Calculations on tetragonal HfRhAu2 in P4/nmm, no. 129 with DFT-r2SCAN yield an optical dielectric constant (real part, 633 nm) of 6.0 and an Im(ε) at 633 nm of 16.
Calculations on hexagonal Zr4AlC2P in P-6m2, no. 187 with DFT-r2SCAN yield an optical dielectric constant (real part, 633 nm) of 6.2 and an Im(ε) at 633 nm of 16.
With DFT-r2SCAN, we obtain for cubic Y4AlSe3 in Pm-3m, no. 221 an optical dielectric constant (real part, 633 nm) of -0.68 and an Im(ε) at 633 nm of 7.8.
With DFT-r2SCAN, we obtain for orthorhombic La3Ag3In8 in Immm, no. 71 an optical dielectric constant (real part, 633 nm) of -4.3 and an Im(ε) at 633 nm of 26.
With r2SCAN+rVV10, we obtain for La4GeS3 in R-3m an optical dielectric constant (real part, 633 nm) of 2.9 and an Im(ε) at 633 nm of 5.1.
Calculations on tetragonal SrZn2Al2 in I4/mmm, no. 139 with DFT-r2SCAN yield an optical dielectric constant (real part, 633 nm) of 0.85 and an Im(ε) at 633 nm of 22.
With DFT-r2SCAN, we obtain for hexagonal Ca2PdAuAs2 in P-6m2, no. 187 an optical dielectric constant (real part, 633 nm) of 6.8 and an Im(ε) at 633 nm of 10.
Calculations on Ca2Pt9Al16 in Immm with DFT-r2SCAN yield an optical dielectric constant (real part, 633 nm) of -7.4 and an Im(ε) at 633 nm of 13.
Calculations on orthorhombic RbHgTe in Imm2, no. 44 with r2SCAN+rVV10 yield an optical dielectric constant (real part, 633 nm) of 6.1 and an Im(ε) at 633 nm of 5.5.
With DFT-r2SCAN, we obtain for orthorhombic Mg6CuAg5 in Cmmm, no. 65 an optical dielectric constant (real part, 633 nm) of -11 and an Im(ε) at 633 nm of 20.
Calculations on orthorhombic Au2Al in Pnma, no. 62 with DFT-r2SCAN yield an optical dielectric constant (real part, 633 nm) of -10 and an Im(ε) at 633 nm of 26.
With DFT-r2SCAN, we obtain for orthorhombic Y3NbN4 in Cmmm, no. 65 an optical dielectric constant (real part, 633 nm) of -1.8 and an Im(ε) at 633 nm of 3.6.